Simulation summary

According to DFT (r2SCAN), Y2VPt3Si4 (space group P-4m2) has an E above hull of 19 meV atom⁻¹, a cohesive energy per atom of 5.93 eV/atom, a density of states at the Fermi level of 0.22 per eV per atom, a band-structure Sommerfeld coefficient γ_band of 5.2 mJ/(mol K²), a crystallographic density Dx of 8.92 g/cm3 and a ΔHf (incl. SOC) of -1.063 eV/atom.
According to DFT (r2SCAN), Ba2AuIn12 (space group P4/nbm) has an E above hull of 14 meV atom⁻¹, a cohesive energy per atom of 2.81 eV/atom, a density of states at the Fermi level of 0.34 per eV per atom, a band-structure Sommerfeld coefficient γ_band of 12.2 mJ/(mol K²), a crystallographic density Dx of 7.21 g/cm3 and a ΔHf (incl. SOC) of -0.399 eV/atom.
According to DFT (r2SCAN), Rh2SbAs (space group Pmc21) has an E above hull of 42 meV atom⁻¹, a cohesive energy per atom of 4.57 eV/atom, a density of states at the Fermi level of 0.41 per eV per atom, a band-structure Sommerfeld coefficient γ_band of 3.84 mJ/(mol K²), a crystallographic density Dx of 9.65 g/cm3 and a ΔHf (incl. SOC) of -0.490 eV/atom.
According to DFT (r2SCAN), La3Rh2CuIn3 (space group P-62m) has an E above hull of 0.0 meV atom⁻¹, a cohesive energy per atom of 4.46 eV/atom, a density of states at the Fermi level of 0.64 per eV per atom, a band-structure Sommerfeld coefficient γ_band of 13.50 mJ/(mol K²) and a crystallographic density Dx of 8.22 g/cm3.
At the r2SCAN+rVV10 level, Pd3Te4 (space group R-3m) shows an E above hull of 32 meV atom⁻¹, a cohesive energy per atom of 3.67 eV/atom, a density of states at the Fermi level of 0.38 per eV per atom, a band-structure Sommerfeld coefficient γ_band of 6.23 mJ/(mol K²), a crystallographic density Dx of 8.46 g/cm3 and a ΔHf (incl. SOC) of -0.325 eV/atom.
According to DFT (r2SCAN), Cs4Au7Sn2 (space group R-3m) has an E above hull of 0.0 meV atom⁻¹, a cohesive energy per atom of 2.98 eV/atom, a density of states at the Fermi level of 0.24 per eV per atom, a band-structure Sommerfeld coefficient γ_band of 7.3 mJ/(mol K²), a crystallographic density Dx of 8.69 g/cm3 and a ΔHf (incl. SOC) of -0.410 eV/atom.
At the DFT (r2SCAN) level, Sr2PtSn6 (space group P-3m1) shows an E above hull of 60 meV atom⁻¹, a cohesive energy per atom of 3.71 eV/atom, a density of states at the Fermi level of 0.41 per eV per atom, a band-structure Sommerfeld coefficient γ_band of 8.64 mJ/(mol K²), a crystallographic density Dx of 7.44 g/cm3 and a ΔHf (incl. SOC) of -0.493 eV/atom.
According to DFT (r2SCAN), YAu2Sn (space group Fm-3m) has an E above hull of 55 meV atom⁻¹, a cohesive energy per atom of 4.26 eV/atom, a density of states at the Fermi level of 0.31 per eV per atom, a band-structure Sommerfeld coefficient γ_band of 2.92 mJ/(mol K²), a crystallographic density Dx of 11.65 g/cm3 and a ΔHf (incl. SOC) of -0.700 eV/atom.
According to DFT (r2SCAN), YbPtSi (space group Pnma) has an E above hull of 0.0 meV atom⁻¹, a cohesive energy per atom of 5.28 eV/atom, a density of states at the Fermi level of 0.94 per eV per atom, a band-structure Sommerfeld coefficient γ_band of 6.66 mJ/(mol K²), a crystallographic density Dx of 12.04 g/cm3 and a ΔHf (incl. SOC) of -1.176 eV/atom.
At the DFT (r2SCAN) level, LaAu2ZnGa (space group I-4m2) shows an E above hull of 27 meV atom⁻¹, a cohesive energy per atom of 3.69 eV/atom, a density of states at the Fermi level of 0.61 per eV per atom, a band-structure Sommerfeld coefficient γ_band of 7.20 mJ/(mol K²), a crystallographic density Dx of 10.56 g/cm3 and a ΔHf (incl. SOC) of -0.696 eV/atom.
According to DFT (r2SCAN), TaNb3Mo (space group P-1) has an E above hull of 16 meV atom⁻¹, a cohesive energy per atom of 6.64 eV/atom, a density of states at the Fermi level of 1.11 per eV per atom, a band-structure Sommerfeld coefficient γ_band of 13.10 mJ/(mol K²), a crystallographic density Dx of 10.55 g/cm3 and a ΔHf (incl. SOC) of -0.067 eV/atom.
At the DFT (r2SCAN) level, Hf2Zr2C3 (space group C2/m) shows an E above hull of 18 meV atom⁻¹, a cohesive energy per atom of 7.65 eV/atom, a density of states at the Fermi level of 0.30 per eV per atom, a band-structure Sommerfeld coefficient γ_band of 4.97 mJ/(mol K²), a crystallographic density Dx of 9.32 g/cm3 and a ΔHf (incl. SOC) of -0.949 eV/atom.